{"formula": "Tl6CoCl8", "sg": "R-3m", "xc": "r²SCAN+U+rVV10", "energy above the convex hull [meV/atom]": 66, "mass density [g/cm³]": 5.32, "formation enthalpy with spin-orbit coupling [eV/atom]": -1.007}
{"formula": "C6H16AuBF4N4", "sg": "C2/c", "xc": "r²SCAN+rVV10", "energy above the convex hull [meV/atom]": 152, "cohesive energy [eV/atom]": 4.28, "mass density [g/cm³]": 2.54, "formation enthalpy with spin-orbit coupling [eV/atom]": -0.635}
{"formula": "CuMg2IrO6", "sg": "P1", "xc": "r²SCAN", "energy above the convex hull [meV/atom]": 46, "cohesive energy [eV/atom]": 4.76, "mass density [g/cm³]": 6.47, "formation enthalpy with spin-orbit coupling [eV/atom]": -1.618}
{"formula": "C8H7NO2S", "sg": "P21/c", "xc": "r²SCAN+rVV10", "energy above the convex hull [meV/atom]": 331, "cohesive energy [eV/atom]": 4.92, "mass density [g/cm³]": 1.51}
{"formula": "C26H38N2", "sg": "P-1", "xc": "r²SCAN+rVV10", "energy above the convex hull [meV/atom]": 104, "cohesive energy [eV/atom]": 4.62, "mass density [g/cm³]": 1.17}
{"formula": "SrAs", "sg": "P-62m", "xc": "r²SCAN+rVV10", "energy above the convex hull [meV/atom]": 0.0, "cohesive energy [eV/atom]": 3.80, "mass density [g/cm³]": 4.42}
{"formula": "LiUBr6", "sg": "C2/c", "xc": "r²SCAN+rVV10", "energy above the convex hull [meV/atom]": 0.0, "cohesive energy [eV/atom]": 3.59, "mass density [g/cm³]": 4.84, "formation enthalpy with spin-orbit coupling [eV/atom]": -1.536}
{"formula": "ordered Ba0.5Sr0.5H2", "sg": "P4/mmm", "xc": "r²SCAN", "energy above the convex hull [meV/atom]": 47, "cohesive energy [eV/atom]": 2.80, "mass density [g/cm³]": 3.35}
{"formula": "RaFe2I8", "sg": "P-1", "xc": "r²SCAN+U+rVV10", "energy above the convex hull [meV/atom]": 89, "mass density [g/cm³]": 4.59, "formation enthalpy with spin-orbit coupling [eV/atom]": -0.698}
{"formula": "RbK2Tl3I6", "sg": "C2/m", "xc": "r²SCAN+rVV10", "energy above the convex hull [meV/atom]": 17, "cohesive energy [eV/atom]": 2.73, "mass density [g/cm³]": 4.88, "formation enthalpy with spin-orbit coupling [eV/atom]": -1.144}
{"formula": "C22H20N4O6", "sg": "P-1", "xc": "r²SCAN+rVV10", "energy above the convex hull [meV/atom]": 252, "cohesive energy [eV/atom]": 5.07, "mass density [g/cm³]": 1.48}
{"formula": "Mg2SbH", "sg": "P21/m", "xc": "r²SCAN", "energy above the convex hull [meV/atom]": 58, "cohesive energy [eV/atom]": 2.44, "mass density [g/cm³]": 3.16, "formation enthalpy with spin-orbit coupling [eV/atom]": -0.364}